We ran PET-OMat-S (machine-learned potential) on the Mn-Pt-Ni compound MnPt4Ni3 (P4mm, tetragonal) and found that its unit-cell volume is 109.3 Å³, its number of formula units Z is 1 and its volume per atom is 13.67 Å³.
We ran r²SCAN+rVV10 on the Cs-Pb-Bi compound Cs2PbBi2 (C2/m, monoclinic) and found that its unit-cell volume is 874.4 Å³ and its number of formula units Z is 4.
When hafnium selenide (HfSe2) (Pca2_1, orthorhombic) is calculated with HSE06, the unit-cell volume (Z = 4) is 270.9 Å³.
We ran r²SCAN on MoTa5CN5 (P3m1, trigonal) and found that its unit-cell volume (Z = 1) is 129.2 Å³ and its volume per atom is 10.77 Å³.